DFT results

Formula & Space group & Case & Functional & Result \\
\hline
TiMo₃Si₂C₆ & P3m1 & +1.5% uniaxial strain along [0001], other dimensions held & DFT-PBEsol & lowest optical phonon frequency at Γ (imaginary shown as negative) 45.69 cm-1 \\
Lu₃GaO₆ & Cmc2₁ & at 12 GPa & DFT-r2SCAN & lowest optical phonon frequency at Γ (imaginary shown as negative) 79.12 cm-1; ⟨ε_∞⟩ 4.006; long-wavelength refractive index n_∞ averaged over polarisation directions 2.002 \\